* Ca2EuAsCl3 in P4/mmm: r²SCAN+rVV10 energy of formation -2.33 eV/atom
* SrIn2Se4 in I422: GW (G₀W₀@r²SCAN) calculated band gap 3.02 eV
* Y2MnO2Se2 in P-4m2: r²SCAN with spin–orbit coupling magnetic anisotropy constant -0.13 MJ/m³, magnetic anisotropy energy -0.11 meV per magnetic atom
* CuC3N3H4Br in P-1: r²SCAN+rVV10 elastic constant (C24) -2.3 GPa, elastic constant (C25) -2.2 GPa, elastic constant (C26) 1.8 GPa, elastic constant (C34) 2.4 GPa, elastic constant (C35) 23.0 GPa, elastic constant (C36) 1.2 GPa
* TlAlSe2 in I4/mcm, electron carriers: HSE06 with spin–orbit coupling Seebeck coefficient at 300 K (doping 1e+18 per cm³) -342 μV/K, Seebeck coefficient at 300 K (doping 1e+19 per cm³) -160 μV/K, Seebeck coefficient at 300 K (doping 1e+20 per cm³) -50 μV/K
* Ba2Sn3O8 in C2/m, H interstitial defect (H_{i}): r²SCAN with HSE06 band edges (remark: further charges may be stable) unpaired electrons (charge +1) 0.00, unpaired electrons (charge 0) 1
* BaPb2Te3 in P-3m1: DD-r²SCANH calculated smallest direct gap 1.845 eV, median energy of the optical transitions 3.455 eV
* Cs2TlInCl6 in Fm-3m: r²SCAN+rVV10 distance to the next valence band 1.22 eV
* Ba2YbIrO6 in Fm-3m, at 300 K: DFT (r2SCAN) median free path (heat carriers) 17 nm, median speed (heat carriers) 2.3 km/s, median lifetime (heat carriers) 8.2 ps
* Pd3Tl in P63/mmc: DFT (LDA) density 13.86 g/cm³, energy above competing phases 30 meV/atom, states at Fermi level 0.71 per eV per atom
* AgInTe2 in P-4m2: r²SCAN+rVV10 mean Bader charge (Ag) 0.13 e, mean Bader charge (In) 0.84 e, mean Bader charge (Te) -0.49 e
* Mg2MnGaN4 in Pmn21: r²SCAN shifted to the HSE06 gap calculated onset above band gap 0.31 eV, onset of direct absorption at 10 per μm 2.61 eV, direct absorption at 589 nm 7.5 per μm, efficiency of an ideal solar cell 0.5 μm thick by direct absorption 20.0 %
* Nd2Fe15Al2 in R-3m: DFT (r2SCAN) net moment without 4f moments 37.11 μB per formula unit, magnetisation without 4f moments 1.58 T, spin polarisation at Fermi level percent without 4f moments -59
* zinc-blende GaAs in F-43m: DFT (r2SCAN) bulk modulus 72 GPa; vs experimental value: bulk modulus = 75.5 GPa
* HfNiRhAu in Pmmm: DFT (r2SCAN) energy of formation -0.64 eV/atom
* Zr2Ti2C3 in R-3m: DFT-PBEsol lowest optical phonon at the zone centre (negative if imaginary) 121.5 cm⁻¹, resistivity from phonons at 300 K (in the basal plane) 47.48 μΩ cm, resistivity from phonons at 300 K (along c) 116.4 μΩ cm, electron-phonon coupling constant λ 0.542, electrons' mean free path at 300 K 4.254 nm
* V12NiPt3 in Pmmm: DFT (r2SCAN) electrons per atom (filled shells, V 3d) 4.0, band centre from the Fermi level (filled shells, V 3d) -1.82 eV, electrons per atom (filled shells, Ni 3d) 8.7, band centre from the Fermi level (filled shells, Ni 3d) -2.57 eV, electrons per atom (filled shells, Pt 5d) 8.7, band centre from the Fermi level (filled shells, Pt 5d) -4.92 eV
* GaAl2P2Sb in I-4m2: DD-RSH-CAM calculated smallest direct gap 1.775 eV
* Au2Ga3Al in P-4m2: DFT (r2SCAN) mean Bader charge (Au) -1.74 e, mean Bader charge (Ga) 0.54 e, mean Bader charge (Al) 1.87 e
* FeHBr4 in Cc: r²SCAN+U+rVV10 Curie Weiss temperature -47 K
* Ca4Pt3Au in P4/mmm: DFT (r2SCAN) shear modulus 31.7 GPa, Young's modulus 82.9 GPa, Poisson ratio 0.31, density 9.10 g/cm³, hydrostatic bulk modulus 72.3 GPa, universal anisotropy index 0.06
* antiperovskite Nd3InN: DFT (r2SCAN) (remark: without LO-TO splitting) top optical phonon 356 cm-1
* Ti5VSn2O2 in Amm2: DFT (r2SCAN) density of states within about 0.4 eV of the Fermi level 0.714 states/eV per atom
* C4H3Cl2NS in P21/c, at 6 GPa: HSE06+D3(BJ) (remark: without LO-TO splitting) top optical phonon 3321 cm-1
* Sr2FeNbO6 in P21/c: r²SCAN+U shifted to the HSE06 gap onset of direct absorption at 1 per μm 3.62 eV, calculated onset above band gap 0.10 eV, onset of direct absorption at 10 per μm 4.17 eV, direct absorption at 589 nm 0.00 per μm, efficiency of an ideal solar cell 0.5 μm thick by direct absorption 0.9 %
* WCl3Br in C2/m, at 2 GPa: HSE06+D3 calculated band gap 1.04 eV
* ScCuP2 in P4/nmm: DFT (r2SCAN) electrons per atom (filled shells, Sc 3d) 2.0, band centre from the Fermi level (filled shells, Sc 3d) -2.80 eV, electrons per atom (filled shells, Cu 3d) 9.7, band centre from the Fermi level (filled shells, Cu 3d) -3.52 eV, electrons per atom (filled shells, P 3p) 3.8, band centre from the Fermi level (filled shells, P 3p) -3.81 eV
* K5CuO4 in P-1: r²SCAN+U volume 20.0 Å³/atom
* orthorhombic Ca2Si in Pnma: first-order quasi-harmonic phonons in HSE06 (with r²SCAN's k-mesh correction) volume at 300 K with vibrations by HSE06 28.16 Å³ per atom, share of the positive part of the expansion at 300 K that modes with a negative Grüneisen parameter cancel, by HSE06 3 %
* CaLa2Ru in C2/m: DFT (r2SCAN) field gradient Vzz (Ca) 1.58 ×10²¹ V/m², field gradient's asymmetry (Ca) 0.32, quadrupole coupling size (Ca) 1.56 MHz, highest NQR line (Ca) 0.330 MHz, field gradient Vzz (Ru) -14.6 ×10²¹ V/m², field gradient's asymmetry (Ru) 0.24
* NiSnTeO6 in P-31c: r²SCAN+U gap slope with pressure 24.5 meV/GPa, calculated gap slope with log volume -3.32 eV, calculated least direct gap slope with log volume -4.63 eV, log moment slope with log volume -0.01, hydrostatic bulk modulus 136 GPa
* SrSnSe2 in Cm: B1WC calculated smallest direct gap 1.061 eV